Simulation summary

When tetragonal MgTaPd₁₄ (P4/mmm) is calculated with r2SCAN, the absorption cross section per unit volume of a small sphere in water from 400 to 700 nm is 13 μm²/μm³ and the absorption cross section per unit volume of a small sphere in water from 700 to 1350 nm is 3.9 μm²/μm³.

When monoclinic NiZnBi (P2₁/m) is calculated with r2SCAN, the absorption cross section per unit volume of a small sphere in water from 400 to 700 nm is 14 μm²/μm³ and the absorption cross section per unit volume of a small sphere in water from 700 to 1350 nm is 3.8 μm²/μm³.

We ran r2SCAN on trigonal CaAu₂ZnGa₂ (P-3m1) and found that its absorption cross section per unit volume of a small sphere in water from 400 to 700 nm is 15 μm²/μm³ and its absorption cross section per unit volume of a small sphere in water from 700 to 1350 nm is 3.4 μm²/μm³.

We ran r2SCAN on PtSn (Pnma) and found that its absorption cross section per unit volume of a small sphere in water from 400 to 700 nm is 13 μm²/μm³ and its absorption cross section per unit volume of a small sphere in water from 700 to 1350 nm is 4.9 μm²/μm³.

We ran r2SCAN on tetragonal CaNbIr (P4/nmm) and found that its absorption cross section per unit volume of a small sphere in water from 400 to 700 nm is 15 μm²/μm³ and its absorption cross section per unit volume of a small sphere in water from 700 to 1350 nm is 8.9 μm²/μm³.

When orthorhombic LaRhAl₄ (Cmcm) is calculated with r2SCAN, the absorption cross section per unit volume of a small sphere in water from 400 to 700 nm is 17 μm²/μm³ and the absorption cross section per unit volume of a small sphere in water from 700 to 1350 nm is 4.5 μm²/μm³.

We ran r2SCAN on tetragonal Zr₅Cu₄Al (P4/mmm) and found that its absorption cross section per unit volume of a small sphere in water from 400 to 700 nm is 18 μm²/μm³ and its absorption cross section per unit volume of a small sphere in water from 700 to 1350 nm is 5.7 μm²/μm³.

When orthorhombic ScMoNi₆ (Pmm2) is calculated with r2SCAN, the absorption cross section per unit volume of a small sphere in water from 400 to 700 nm is 11 μm²/μm³ and the absorption cross section per unit volume of a small sphere in water from 700 to 1350 nm is 3.3 μm²/μm³.

We ran r2SCAN on orthorhombic SrAg₅Ge₂ (Immm) and found that its absorption cross section per unit volume of a small sphere in water from 400 to 700 nm is 24 μm²/μm³ and its absorption cross section per unit volume of a small sphere in water from 700 to 1350 nm is 6.4 μm²/μm³.

We ran r2SCAN on rhombohedral Sc₄NiPd₂ (R-3m) and found that its absorption cross section per unit volume of a small sphere in water from 400 to 700 nm is 23 μm²/μm³ and its absorption cross section per unit volume of a small sphere in water from 700 to 1350 nm is 7.0 μm²/μm³.

When orthorhombic Sc₂Ir₅Ge (Pbam) is calculated with r2SCAN, the absorption cross section per unit volume of a small sphere in water from 400 to 700 nm is 8.2 μm²/μm³ and the absorption cross section per unit volume of a small sphere in water from 700 to 1350 nm is 4.1 μm²/μm³.

When monoclinic Y₆SnSi₂Te₃ (C2/m) is calculated with r2SCAN+rVV10, the absorption cross section per unit volume of a small sphere in water from 400 to 700 nm is 15 μm²/μm³ and the absorption cross section per unit volume of a small sphere in water from 700 to 1350 nm is 6.1 μm²/μm³.

We ran r2SCAN on hexagonal TiFe₆Ge₆ (P6/mmm) and found that its absorption cross section per unit volume of a small sphere in water from 400 to 700 nm is 11 μm²/μm³ and its absorption cross section per unit volume of a small sphere in water from 700 to 1350 nm is 4.1 μm²/μm³.

When orthorhombic NiAl₆ (Cmcm) is calculated with r2SCAN, the absorption cross section per unit volume of a small sphere in water from 400 to 700 nm is 7.4 μm²/μm³ and the absorption cross section per unit volume of a small sphere in water from 700 to 1350 nm is 1.5 μm²/μm³.

We ran r2SCAN on tetragonal YNbGe (P4/nmm) and found that its absorption cross section per unit volume of a small sphere in water from 400 to 700 nm is 11 μm²/μm³ and its absorption cross section per unit volume of a small sphere in water from 700 to 1350 nm is 4.8 μm²/μm³.

We ran r2SCAN on Y8GeAs4S3 (R-3m) and found that its absorption cross section per unit volume of a small sphere in water from 400 to 700 nm is 12 μm²/μm³ and its absorption cross section per unit volume of a small sphere in water from 700 to 1350 nm is 13 μm²/μm³.